HSE gives Lu2ZnZrO6 in R3 a net magnetic moment per formula unit of 0.00 μB.
r²SCAN gives Y6AlSi2 in Immm a net magnetic moment per formula unit of 0.29 μB.
r²SCAN predicts that Ca2OsH6 in P-3m1 has a net magnetic moment per formula unit of 0.00 μB.
vdW-DF-cx predicts that CoNiC2O6 in R-3 (remark: another spin order may be lower) has a net magnetic moment per formula unit of 1.0 μB.
r2SCAN+rVV10 gives In4SiTe3Se in Pa-3 a net magnetic moment per formula unit of 0.00 μB.
r²SCAN predicts that MgAl2Si3O10 in P-1 has a net magnetic moment per formula unit of 0.00 μB.
v2-sregTM predicts that cubic perovskite strontium ferrate(IV) has a net magnetic moment per formula unit of 3.54 μB.
r²SCAN gives CsTi2Te3 in P4/mmm (remark: the magnetic order is undecided) a net magnetic moment per formula unit of 2.99 μB.
r²SCAN gives TiCoSi in Pnma a net magnetic moment per formula unit of 0.83 μB.
r²SCAN predicts that Ta6Fe7 in R-3m has a net magnetic moment per formula unit of 0.00 μB.
HSE gives copper(I) tetrathiophosphate in Pmn2_1 a net magnetic moment per formula unit of 0.00 μB.
DFT-LDA gives quaternary Heusler CrFeCoGe in F-43m (remark: another spin order may be lower) a net magnetic moment per formula unit of 2.98 μB.
r²SCAN predicts that NaBaSb in P4/nmm has a net magnetic moment per formula unit of 0.00 μB.
HSE predicts that Gd3InO6 in Ia-3 has a net magnetic moment per formula unit of 0.00 μB.
SCAN+rVV10 gives Fe5PtPd4 in Cmmm (remark: another spin order may be lower) a net magnetic moment per formula unit of 17.40 μB.
WC predicts that SrPbRu2O6 in I-42m (remark: another spin order may be lower) has a net magnetic moment per formula unit of 2.87 μB.
r²SCAN gives Tb4CdS2 in Cmcm (remark: 4f moments left out; the magnetic order is undecided) a net magnetic moment per formula unit of 0.61 μB.
r²SCAN gives ScWO4 in C2/m a net magnetic moment per formula unit of 0.00 μB.
r2SCAN+rVV10 gives CsTlF2 in P21/m a net magnetic moment per formula unit of 0.00 μB.
GGA-PBEsol gives Heusler Co2FeIn in Fm-3m a net magnetic moment per formula unit of 5.08 μB.
r2SCAN+rVV10 gives disodium tin trioxide in C2/m a net magnetic moment per formula unit of 0.00 μB.
r2SCAN+U predicts that LiMn2CrO4 in Imma has a net magnetic moment per formula unit of 3.00 μB.
r²SCAN gives BaPbS2 in P2_1/c a net magnetic moment per formula unit of 0.00 μB.
r²SCAN gives HoThAl4 in I-4m2 (remark: 4f moments left out) a net magnetic moment per formula unit of 0.00 μB.